| Formula | Space group | Theory | Result |
|---|---|---|---|
| tetragonal Y2Pt2Te5 | P42/m, no. 84 | r2SCAN+rVV10 | cell volume V (Z = 2) 521.6 Å³ |
| orthorhombic cadmium silicon diarsenide | Ama2, no. 40 | DFT (r2SCAN) | cell volume V 783.3 Å³; number of formula units Z 8 |